Calculated properties

Q: What does DFT-LDA give for orthorhombic silicon monosulfide (Cmc21) (+3% (010) biaxial strain) (remark: doubtful: the cell's symmetry or starting geometry may have kept it from a lower structure)?
A: The minimum optical phonon frequency ω_min at the Γ point (imaginary modes negative) is -45.34 cm-1.

Q: What does rVV10 give for tetragonal vanadium pentafluoride (P4/n) (at a pressure of 3 GPa)?
A: The minimum optical phonon frequency ω_min at the Γ point (imaginary modes negative) is 97.29 cm-1.

Task: estimate the r2SCAN meta-GGA result for rhombohedral BaCaF2 (R-3m) (+0.8% uniaxial deformation along [11-20]).
Answer: minimum optical phonon frequency ω_min at the Γ point (imaginary modes negative) 108.7 cm-1

Q: What does r2SCAN meta-GGA give for trigonal CdBe7S5Se3 (P3m1) ((0001) biaxial strain, ε_∥ = +1.5%, ε_⊥ = 0)?
A: The minimum optical phonon frequency ω_min at the Γ point (imaginary modes negative) is 39.01 cm-1, the average electronic part of the relative permittivity is 5.264, the long-wavelength index of refraction (isotropic average) is 2.294 and the optical anisotropy Δn (n_e − n_o) is 0.036.